Simulation summary

Crystal; Symmetry; Functional; Volume of the conventional unit cell [Å³]; Number of formula units Z
Mg₂GeSiN₄; P2₁; PET-OMat-S (machine-learned potential); 183.1; 2